Computed values

Zr2CoNiBi2 (space group P-4m2) by WC -> conventional cell volume 118.4 Å³, number of atoms in the cell 6
NaSc2NbO6 (space group R3) by DFT (PBEsol) -> conventional cell volume (hexagonal axes, 30 atoms) 360.3 Å³
RaMnO(BO3) (space group Pnma) by r2SCAN+U+rVV10 -> conventional cell volume 367.4 Å³, number of formula units Z 4
Ga4NPSbAs (space group I-4) by hybrid DFT (HSE06) -> conventional cell volume (16 atoms) 316.9 Å³, volume per atom 19.81 Å³